DFT results

* Nb3CAs (Cmcm), (130)-oriented surface: PBEsol surface energy 1.60 J m⁻²
* In3AsSSe2 (Pmn21), (100)-oriented surface, 10.3 Å film: HSE06 surface energy 0.37 J m⁻²
* Co2Pt3 (I4/mmm), (105)-oriented surface, top layer Co2Pt3, then Co2Pt3: r2SCAN surface energy 1.79 J m⁻²
* Ti4MnInGa2 (P4/mmm), (101)-oriented surface: r2SCAN surface energy 1.65 J m⁻²
* Zr4Os2N (Fd-3m), (111)-oriented surface: r2SCAN surface energy 2.28 J m⁻²
* Fe5SiB2 (I4/mcm), (110)-oriented surface: PBEsol surface energy 2.87 J m⁻²
* ZnSnSb2 (I-42d), (114)-oriented surface: r²SCAN+rVV10 (remark: may be polar) surface energy 0.73 J m⁻²
* chalcopyrite AgAlTe2, (101)-oriented surface: r²SCAN+rVV10 surface energy 0.45 J m⁻²
* LiMgInMo3O12 (P-1), (001) surface, ending in 3 O over In: r2SCAN surface energy 0.57 J m⁻²
* Al2SeO6 (P42/mnm), (210)-oriented surface: r2SCAN (remark: may be polar) surface energy 1.51 J m⁻²
* SrWN3 (P1), (001)-oriented surface: r2SCAN surface energy 0.80 J m⁻²
* AuCu3-type YPt3, (111)-oriented surface, top layer YPt3, then YPt3: r2SCAN surface energy 1.71 J m⁻²
* Ti3AlN (Cmcm), (010)-oriented surface, top layer a half layer of Al, then 2 Ti: r2SCAN surface energy 2.27 J m⁻²
* SrLaO (C2/m), (001)-oriented surface, top layer LaO, then Sr, Sr, LaO and LaO: r²SCAN+rVV10 surface energy 0.61 J m⁻²
* BeAg2SnS4 (I-42m), (100)-oriented surface, 7.9 Å film: r2SCAN surface energy 0.78 J m⁻²
* CuMg2InSe4 (Cm), (201)-oriented surface: r²SCAN+rVV10 surface energy 0.60 J m⁻²
* Gd2SiO5 (P21/c), (10-1)-oriented surface: r2SCAN surface energy 0.87 J m⁻²
* Sr2GaNbO6 (I4/m), (100)-oriented surface: r2SCAN surface energy 1.30 J m⁻²
* Zr3O (P63/mcm), (21-31)-oriented surface: r2SCAN surface energy 1.90 J m⁻²
* η-carbide-type Zr3Zn3O, (331)-oriented surface: r²SCAN+rVV10 surface energy 1.97 J m⁻²
* FeNi3GaGe3 (Pm), (101)-oriented surface: PBEsol surface energy 1.64 J m⁻²
* Li6Nb2O7 (P-1), (104) surface: r2SCAN surface energy 0.89 J m⁻²
* Nb2Co3Ga (P63/mmc), (11-23) surface: r2SCAN surface energy 2.58 J m⁻²
* AgCuAl2Te2Se2 (C2), (110)-oriented surface: r²SCAN+rVV10 surface energy 0.43 J m⁻²